| formula | space group | system | method | remark | result |
|---|---|---|---|---|---|
| CoNi2AuAl4 | R-3m | - | r²SCAN | - | states at Fermi level with spin-orbit coupling 0.26 per eV per atom |
| Sb(0001) on Pt2Si(112) (ThH2 structure) | - | - | r2SCAN+rVV10 | this method failed its lab check | work of separation 1.39 J/m²; work of adhesion (at most twice the metal's surface energy) 0.60 J/m²; contact angle 0 degrees |
| trigonal CdRhPuO6 | #163 | - | r2SCAN+U | - | nearest neighbours (Rh–O) 2.01 Å; nearest neighbours (Pu–O) 2.03 Å; nearest neighbours (Cd–O) 2.28 Å |
| orthorhombic Ba2NiGe3 | #69 | - | r²SCAN | - | volume 26 Å³ per atom |
| tetragonal Pd9InSb2 | #123 | - | r²SCAN | - | interband ε2 (3 eV) 12; interband ε2 (5 eV) 6.4 |
| ScMg2Ag | Cmcm | - | r²SCAN | - | wavelength (dip in reflectance) 420 nm; reflectance (dip in reflectance) 43 % |
| tetragonal Sr2Mg5Si3 | #99 | - | r²SCAN | - | nearest neighbours (Si–Si) 2.42 Å; nearest neighbours (Mg–Si) 2.67 Å; nearest neighbours (Sr–Si) 3.40 Å |
| tetragonal ZrNi2Si2 | #139 | - | r²SCAN | - | net moment 0.0 μB per atom |
| monoclinic Co4Ni2Ir3 | #12 | - | r2SCAN+SOC | - | orbital moments (spins along [302], Ni) 0.043 μB |
| triclinic CaVF6 | #2 | - | r2SCAN+U | - | magnetisation 0.097 T |
| monoclinic KCr5O8 | #12 | - | r2SCAN+U | - | distance to the next valence band of its spin 0.03 eV |
| tetragonal CuMg2GaSe4 | #121 | - | r²SCAN | - | rms displacement along one axis (Se, 0 K) 4.4 pm; rms displacement along one axis (Se, 300 K) 10.4 pm |
| zinc-blende ZnS | #216 | H incorporated on the S sublattice (H_S) | r2SCAN with HSE06 band edges | - | transition level above valence band (+1/-1) 2.48 eV; transition level below conduction band (+1/-1) 0.90 eV |
| La4GeTe3 | Cmmm | - | r2SCAN+rVV10 | - | interband ε2 (0.5 eV) 11; interband ε2 (0.75 eV) 5.9; interband ε2 (1 eV) 2.5; interband ε2 (1.25 eV) 2.6; interband ε2 (1.5 eV) 5.7; interband ε2 (2 eV) 6.1 |
| tetragonal TaMoN(001)/cubic SiC2N4(100), coincidence cell 2 | - | - | r2SCAN+rVV10 | - | shortest distance across 2.19 Å |
| Tc3Ni | P63/mmc | - | r²SCAN | - | net moment 0.0 μB per atom |